DFT results

Q: What does r2SCAN give for Li₂InAsS₄ (Imma)?
A: The energy above the convex hull is 77 meV per atom, the cohesive energy E_c is 3.37 eV atom⁻¹ and the calculated density is 3.77 g cm⁻³.

Task: estimate the r2SCAN result for europium aluminum borate (EuAl₃(BO₃)₄) (C2).
Answer: energy above the convex hull 0.0 meV per atom, cohesive energy E_c 6.58 eV atom⁻¹ and calculated density 4.27 g cm⁻³

Task: estimate the r2SCAN+rVV10 result for thallium hexachloroosmate (Tl₂OsCl₆) (I4/mmm).
Answer: energy above the convex hull 0.0 meV per atom, cohesive energy E_c 3.36 eV atom⁻¹, calculated density 5.93 g cm⁻³ and E_form (SOC) -0.962 eV atom⁻¹

Task: estimate the r2SCAN result for Rb₂RuTe₃O₁₂ (R3̄m).
Answer: energy above the convex hull 0.0 meV per atom, cohesive energy E_c 4.03 eV atom⁻¹, calculated density 5.41 g cm⁻³ and E_form (SOC) -1.313 eV atom⁻¹